- Cu4(PO4)3 (C2/c): r2SCAN magnetisation 0.16 T, spin polarisation at Fermi level -100 %
- Sr5W2N7 (P-1): r2SCAN hole mass (at 13° from a) 7.3 m_e, hole mass (at 15° from b) 16 m_e, hole mass (at 12° from the normal to the ab plane) 36 m_e